First-principles data

When AlCdMgNaTe4 [I-4, no. 82] is calculated with r2SCAN with the gap of HSE06, with independent particles, the Im(ñ) of the film at 248 nm is 1.53 and the thin-film refractive index (n) at λ = 248 nm is 2.84.